Calculated properties

Within GAM, LaAlO3 (space group P63/mmc) is found to have a mean electronic relative permittivity of 3.999, a long-wavelength refractive index (mean over directions) of 2.000 and a birefringence (extraordinary less ordinary index) of -0.033. As measured, LaAlO3 (phase not stated) has an electronic permittivity of 4 and a refractive index of 4.98 (at 299792 nm, at 1 THz). Cs3Cl2Br (space group P-6m2, hexagonal) (uniaxial [0001] strain of +1.6%) was studied in LDA, where its mean electronic relative permittivity equals 2.610, its long-wavelength refractive index (mean over directions) equals 1.615 and its birefringence (extraordinary less ordinary index) equals 0.040.